DFT results

Compound	Symmetry	Method	Remark	Result
Cu2InAlS4	I-4	DFT (r2SCAN)	signs depend on the cell's orientation	second-order nonlinear coefficient d31 -15.4 pm/V; second-order nonlinear coefficient d14 2.22 pm/V
Mg₂Sn₃O₈	P6₃mc, No. 186	DFT (r2SCAN)	signs depend on the cell's orientation	second-order nonlinear coefficient d33 -1.56 pm/V; second-order nonlinear coefficient d31 0.00 pm/V
HfZr3O8	P1	DFT (r2SCAN)	signs depend on the cell's orientation	second-order nonlinear coefficient d14 0.17 pm/V; second-order nonlinear coefficient d12 0.11 pm/V; second-order nonlinear coefficient d32 0.06 pm/V; second-order nonlinear coefficient d13 0.05 pm/V
Ta₂O₅	Cm, No. 8	DFT (r2SCAN)	signs depend on the cell's orientation	second-order nonlinear coefficient d33 2.73 pm/V; second-order nonlinear coefficient d31 1.22 pm/V; second-order nonlinear coefficient d11 1.18 pm/V; second-order nonlinear coefficient d32 0.76 pm/V; second-order nonlinear coefficient d13 -0.09 pm/V; second-order nonlinear coefficient d12 0.01 pm/V
MgBeSn₂As₄	I4̄, No. 82	DFT (r2SCAN)	signs depend on the cell's orientation	second-order nonlinear coefficient d14 72.2 pm/V; second-order nonlinear coefficient d31 33.9 pm/V
MgZnS2	P3m1	DFT (r2SCAN)	signs depend on the cell's orientation	second-order nonlinear coefficient d22 -4.69 pm/V; second-order nonlinear coefficient d33 -2.26 pm/V; second-order nonlinear coefficient d31 1.91 pm/V
SbB3O6	C2	DFT (r2SCAN)	signs depend on the cell's orientation	second-order nonlinear coefficient d22 -1.22 pm/V; second-order nonlinear coefficient d14 -1.21 pm/V; second-order nonlinear coefficient d23 0.37 pm/V; second-order nonlinear coefficient d16 -0.08 pm/V
iodosodalite (Na₄Al₃Si₃O₁₂I)	-	DFT (r2SCAN)	signs depend on the cell's orientation	second-order nonlinear coefficient d14 0.38 pm/V